{"compound": "LiNO3", "space_group": "R-3c", "method": "DFT-r2SCAN", "B0 [GPa]": 46, "experimental value": "bulk modulus 40 GPa"}
{"compound": "Sc3C", "space_group": "R-3m, No. 166", "system": "neutral V_Sc defect (3-fold site), scandium-rich, 36 atoms/cell", "method": "DFT-r2SCAN", "energy of formation [eV]": 3.94}